First-principles data

| Formula | Space group | System | Method | Remark | Result |
|---|---|---|---|---|---|
| tetragonal V6WRe intermetallic | P4/mmm | - | r²SCAN | - | calculated bandgap energy 0.00 eV |
| hexagonal Zr3Rh2Au3 intermetallic | P-62m | - | r²SCAN | - | DOS at the Fermi level 0.59 per eV per atom |
| rhombohedral LaGa3B4O12 | R32 | at 300 kelvin | r²SCAN | - | percentage ratio of third-order to harmonic forces under classical thermal sampling 13; percentage of the inverse lifetime of heat-carrying phonons due to four-phonon collisions 14; wave-like tunneling share of κ_L in percent 9 |
| triclinic Re2SSe3 | P-1 | - | rVV10 | - | ΔE_f -0.41 eV per atom |
| monoclinic C11H13ClN2O2 | P21 | F replacing O (FO), Wyckoff site 2a, x = 0.41, y = 0.21, z = 0.93 | r2SCAN+rVV10 with HSE06 band edges | - | (+1/0) donor level above the valence band 1.19 eV; (+1/0) donor level below the conduction band 2.98 eV; (0/-1) acceptor level above the valence band 3.34 eV; (0/-1) acceptor level below the conduction band 0.83 eV |
| monoclinic Pa2O3Br4 | C2/m | - | r2SCAN+rVV10 | - | ΔE_f -2.67 eV per atom |
| monoclinic ZrTi4Mn intermetallic | C2/m | (110) slab, d_slab = 7.8 Å | r²SCAN | doubtful: the cells may differ in a second way, such as a distortion that only some of them made, so their differences needn't come from the stated change | density of electronic states g(E) within roughly 0.2 eV on either side of the Fermi level 1.297 states/eV per atom |
| trigonal Sr2Pd9Sn4 intermetallic | P-3m1 | - | r²SCAN | - | interband ε_2 at 3 eV 6.8; interband ε_2 at 5 eV 4.9 |
| ReTc2N | P-6m2 | - | r²SCAN | - | Re 5d projected DOS at the Fermi level (states/eV per Re atom) 0.41; Tc 4d projected DOS at the Fermi level (states/eV per Tc atom) 0.61; N 2p projected DOS at the Fermi level (states/eV per N atom) 0.11 |
| Bi2TeS2 | R3m | Eu on Bi's site, site 3a at 0 0 0.21 | r2SCAN+rVV10 with HSE06 band edges | - | unpaired-electron count n_unp at a net charge of 0 6; unpaired-electron count n_unp at a net charge of -1 7 |
| Mg2CdZnSe4 | I-42m | Co on Mg's site | r2SCAN+rVV10 with HSE06 band edges | - | zero-phonon transition energy for electron capture by the q = +1 defect 2.47 eV; reorganization energy for electron capture by the q = +1 defect 0.25 eV; average vibrational quantum for electron capture by a centre of charge +1 27 meV; lower bound on the Huang–Rhys factor S for electron capture in charge state +1 9.3; classical activation energy for non-radiative electron capture by a centre of charge +1 4.89 eV; E_em (radiative e⁻ capture, initial charge +1) 2.22 eV |
| monoclinic LiTlHgTe2 (lithium thallium mercury telluride) | C2/m | - | GGA-PBEsol | - | V/N 29.7 Å³/atom |
| PbSb2O6-type calcium metaantimonate | - | - | r²SCAN | - | ΔE_f -2.07 eV per atom |
| amorphous TiO2-SiO2-La2O3 (33 mol% SiO2 and 9.9 mol% La2O3, balance TiO2) | - | - | r2SCAN+rVV10 | a learned potential made the glass | κ_min (Cahill-Pohl, 300 K) 1.0 W/(m K); high-temperature minimum thermal conductivity (Cahill model) 1.2 W/(m K); longitudinal sound velocity 5.58 km s⁻¹; v_T 3.01 km s⁻¹ |
| trigonal TiWSi2C4 (11-20) surface | P3m1 | d_slab = 7.9 Å | HSE | - | calculated bandgap energy 0.00 eV |
| C12H22O4 | P-1 | - | r2SCAN+rVV10 | - | nearest-neighbour bond length d(C–H) 1.09 Å; nearest-neighbour bond length d(C–O) 1.41 Å |